Calculated properties

ZrCrGe in Pnma by r2SCAN => magnetic transition temperature (MFA) 1640 K, T_CW -1470 K, magnon energy bandwidth 334 meV